First-principles data

Formula & Symmetry & System & Method & Remark & Result \\
\hline
Hf2Ag3In2 & C2/m & - & r2SCAN meta-GGA & - & NN Ag–Ag separation 2.82 Å; Ag–In nearest-neighbor distance 2.84 Å; Hf–Ag nearest-neighbor distance 2.98 Å \\
Y2Pt4PbGe & P-6m2 & 2:2 superlattice & DFT (PBEsol) & - & calculated VBM–CBM gap 0.0 eV \\
C11H17Cl3O4 & P21 & - & r²SCAN+rVV10 & - & formation energy relative to the convex hull 195 meV atom⁻¹; crystal binding energy relative to isolated atoms 4.36 eV atom⁻¹; density ρ 1.58 g/cm³ \\
SrAg4Bi2 & R-3m & - & r2SCAN meta-GGA & - & DOS at the Fermi level 0.15 per eV per atom \\
Y2CoSe & Cmcm & - & r2SCAN meta-GGA & - & Y 4d partial density of states at the Fermi level per eV per Y atom 0.51; Co 3d partial density of states at the Fermi level per eV per Co atom 0.33; Se 4p partial density of states at the Fermi level per eV per Se atom 0.052 \\
LaPtSi3 & I4mm & - & r2SCAN meta-GGA & - & min. optical phonon freq. at Γ (imag. as negative) 103.5 cm⁻¹ \\
Sr3RuSb3 & P63/mcm & - & r2SCAN meta-GGA & - & volume 33 Å³ per atom \\
YMnGaO5 & Pbam & - & r²SCAN+U & - & rms vibrational amplitude of Y in the a direction at 298 K 0.062 Å; rms displacement of Y along the b axis at 298 K 0.056 Å; √⟨u_c²⟩ of Y at 298 K 0.062 Å; rms vibrational amplitude of Mn in the a direction at 298 K 0.057 Å; rms displacement of Mn along the b axis at 298 K 0.052 Å; √⟨u_c²⟩ of Mn at 298 K 0.049 Å \\
Ca2RuSn3 & P63/mmc & - & r2SCAN meta-GGA & - & average Ca Bader charge 1.34 e; average Ru Bader charge -0.88 e; average Sn Bader charge -0.60 e \\
La2MoN4 & P21/c & (010) surface, N-terminated, with La and LaN2 beneath, from the bulk band edges & HSE06 hybrid DFT & - & E_vac − E_CBM 1.1 eV \\
BaPbHf2O6 & R3 & - & G0W0 with spin-orbit coupling & - & calculated VBM–CBM gap 5.0 eV \\
Ag6Si & P4/mmm & - & AM05 & without LO-TO splitting & highest phonon wavenumber at q = 0 (without LO–TO splitting) 294 cm⁻¹ \\
K2CdCl2Br2 & I4/mmm & - & r2SCAN meta-GGA & - & volume 32 Å³ per atom \\
V3Rh & Pm-3n & - & r2SCAN meta-GGA & - & dν/dP of the highest-wavenumber mode 2.5 cm-1/GPa; Grüneisen parameter γi of the highest-wavenumber mode 1.70; lowest mode Grüneisen constant from 50 cm-1 upwards 0.9; bulk modulus 233 GPa \\
Nb3Fe8Ga & R3m & - & r2SCAN meta-GGA & - & Ga magnetic moment -0.07 μ_B \\
Y3RuGa3Ge2 & P-62m & - & HSE06 hybrid DFT & - & DOS within ~0.2 eV of EF 0.198 states/eV per atom \\
Ta4Nb4W & I4/mmm & spin-orbit: if heavy & the Boltzmann equation for a metal (r²SCAN, scaled by Ziman's formula, with PBEsol's spin-orbit correction) & - & phonon-limited resistivity at 77 K from the Ziman formula (r2SCAN, including any spin-orbit correction) 4.38 μΩ·cm \\
ordered Cd0.25Zn0.75Se & P-43m & (110) surface, Se-terminated, with 2 Zn beneath, from the bulk band edges & HSE06 hybrid DFT & - & surface ionization potential (IP) 6.3 eV \\
C6H5Cu2N5 & P21/c & N vacancy, site 4e at 0.36 0.67 0.88, in equilibrium with the phases into which the crystal would decompose & r²SCAN+rVV10 with HSE06 band edges & further charges may be stable & formation energy with the Fermi level at midgap 1.36 eV \\
double perovskite Ba2MnReO6 & - & - & r²SCAN+U & - & calculated VBM–CBM gap 0.0 eV \\
Li2Sr2BrCl5 & P1 & on the lattice of Li2Ca2BrCl5 & MACE-MPA-0 (machine-learned potential) & without LO-TO splitting & highest phonon wavenumber at q = 0 (without LO–TO splitting) 300 cm⁻¹ \\
MgZn13 & Fm-3c & - & r2SCAN meta-GGA & - & unscreened Drude plasma frequency ħω_p 4.80 eV; energy of the lowest plasmon mode 11.89 eV; localized surface plasmon resonance quality factor −ε1/ε2 at 633 nm 0.50; absorptance averaged over the solar spectrum in the opaque limit 25 %; VLT (10 nm film) 7 %; mean imaginary part of the interband dielectric function from 800 to 2500 nm 66 \\
Be2Te7Cl6 & Pnnm & hydrogen at an interstitial site & r²SCAN+rVV10 with HSE06 band edges & - & ZPL energy for hole capture by the 0 charge state 0.98 eV; relaxation energy E_rel (hole capture, initial charge 0) 0.55 eV; average vibrational quantum for hole capture by a center of charge 0 13 meV; lower-bound estimate of the Huang–Rhys parameter S for hole trapping in charge state 0 41.2; classical hole capture barrier from the configuration coordinate diagram (initial charge 0) 0.08 eV; luminescence band maximum for radiative capture of a hole by the defect with charge 0 0.43 eV \\
BaV3O8 & P-1 & - & r²SCAN+U & - & stiffness coefficient c24 18.6 GPa; stiffness coefficient c25 4.0 GPa; stiffness coefficient c26 -5.4 GPa; stiffness coefficient c34 -4.7 GPa; stiffness coefficient c35 -2.0 GPa; stiffness coefficient c36 -1.3 GPa \\
Mn3Ge2O10 & C2/m & - & r2SCAN meta-GGA & the magnetic order is undecided & total magnetic moment per atom 0.2 μB per atom \\
TaCrB4 & P6/mmm & - & r2SCAN meta-GGA & - & interband contribution to ε2 at 3 eV 15; interband contribution to ε2 at 5 eV 8.6 \\
tetragonal ZrGeO4(112)/monoclinic V2O5(001) interface & - & - & r²SCAN+rVV10 with HSE06 band edges & - & barrier height for holes going from ZrGeO4 to V2O5 1.26 eV; barrier height for electrons going from V2O5 to ZrGeO4 4.25 eV \\
V2Te3I4 & P-3m1 & - & r²SCAN+D4 & - & ΔHf -0.5 eV atom⁻¹ \\
Co9FeO20 & P-1 & - & r²SCAN+U+rVV10 shifted to the HSE06 gap & - & calculated absorption onset energy minus bandgap 0.09 eV; direct absorption edge (α = 10 μm⁻¹) 1.74 eV; absorption coefficient at 589 nm from direct transitions 2.8 per μm; ideal PCE at 0.5 μm absorber thickness (direct transitions only) 25.6 % \\
BiAuIn4Se8 & R3m & - & r²SCAN+rVV10 & - & Bi 6s electron count per atom (filled states) 2.0; normalized first moment of the occupied Bi 6s projected density of states about the VBM -9.86 eV; Bi 6p electron count per atom (filled states) 2.3; Au 5d electron count per atom (filled states) 9.7; normalized first moment of the occupied Au 5d projected density of states about the VBM -2.96 eV; In 5s electron count per atom (filled states) 1.0 \\
Sr5Ta4O15 & P-3m1 & (0001) surface & r2SCAN meta-GGA & - & surface ionization potential (IP) 5.3 eV \\
SnHg2Zn2S5 & C2221 & - & DFT (PBEsol) & - & calculated VBM–CBM gap 0.1 eV \\